{"formula": "B2NP", "sg": "P-6m2", "xc": "rev-vdW-DF2", "unit-cell volume [Å³]": 48.74, "number of formula units Z": 1}
{"formula": "Ga2MnWO8", "sg": "#65", "xc": "r2SCAN", "volume of the conventional unit cell (24 atoms) [Å³]": 244.3}
{"formula": "B2 LiMg", "xc": "r2SCAN", "unit cell volume (2 atoms) [Å³]": 40.28}
{"formula": "C54 titanium disilicide", "sg": "#70", "xc": "LDA", "cell volume (Z = 8) [Å³]": 324.8}
{"formula": "YZn2Ge", "sg": "P4/mmm", "xc": "HSE06", "cell volume V [Å³]": 75.81, "number of formula units Z": 1}
{"formula": "VRu8", "sg": "#139", "xc": "MACE-MPA-0 (machine-learned potential)", "unit cell volume (Z = 2) [Å³]": 251.8}
{"formula": "Li2Mg9HfW4O24", "sg": "#146", "xc": "r²SCAN+U", "unit cell volume (hexagonal axes) [Å³]": 1266, "number of atoms in the cell": 120, "volume per atom [Å³]": 10.55}
{"formula": "Ru3CoNi4", "sg": "P4/mmm", "xc": "PBEsol", "cell volume V [Å³]": 92.62, "number of formula units Z": 1, "volume per atom [Å³]": 11.58}
{"formula": "B2 IrAl", "sg": "#221", "xc": "revPBE+D3", "cell volume V [Å³]": 26.20, "number of atoms in the cell": 2}
{"formula": "CdI2-type platinum diselenide", "xc": "LDA", "unit cell volume [Å³]": 59.34, "number of atoms in the cell": 3}
{"formula": "CuTaTe3", "sg": "#62", "xc": "r²SCAN+rVV10", "cell volume V (Z = 4) [Å³]": 524.2}
{"formula": "Ir4SiPd", "sg": "#187", "xc": "PBE", "unit-cell volume [Å³]": 86.74, "number of atoms in the cell": 6, "volume per atom [Å³]": 14.46}
{"formula": "BiAu3I6", "sg": "#162", "xc": "r²SCAN+rVV10", "volume of the unit cell [Å³]": 762.2, "number of atoms in the cell": 20}
{"formula": "Ba3GeTeS4", "sg": "#62", "xc": "HSEsol", "unit cell volume [Å³]": 1044, "number of atoms in the cell": 36}
{"formula": "TiPdAl", "sg": "#194", "xc": "PBEsol", "cell volume [Å³]": 89.55, "number of formula units Z": 2}
{"formula": "SrCa2NSb", "sg": "#123", "xc": "r²SCAN+D3(BJ)-ATM", "volume of the conventional unit cell [Å³]": 121.0, "number of atoms in the cell": 5}
{"formula": "Ti2MnIn", "sg": "#123", "xc": "r2SCAN", "conventional cell volume (4 atoms) [Å³]": 67.24, "volume per atom [Å³]": 16.81}
{"formula": "linnaeite (tricobalt tetrasulfide)", "xc": "PBE", "cell volume [Å³]": 801.7, "number of atoms in the cell": 56}
{"formula": "Cd3PbTe4", "sg": "#25", "xc": "r2SCAN", "volume of the conventional unit cell [Å³]": 305.7, "number of atoms in the cell": 8}
{"formula": "NbMoSe4", "sg": "P-6m2", "xc": "r²SCAN+rVV10", "unit cell volume [Å³]": 129.5, "number of formula units Z": 1}
{"formula": "alpha-CsCl", "sg": "Pm-3m", "xc": "r²SCAN+rVV10", "unit cell volume [Å³]": 68.16, "number of formula units Z": 1}
{"formula": "Rb6Cu3Mn2TaSe4S8", "sg": "Fddd", "xc": "r2SCAN", "unit-cell volume (192 atoms) [Å³]": 5418, "volume per atom [Å³]": 28.22}
{"formula": "chalcopyrite LiGaTe2", "sg": "I-42d", "xc": "SevenNet-0 (machine-learned potential)", "volume of the conventional unit cell [Å³]": 492.7, "number of formula units Z": 4}
{"formula": "Cs4BeSb2", "sg": "#166", "xc": "LDA", "unit cell volume (hexagonal axes) [Å³]": 949.2, "number of formula units Z": 3}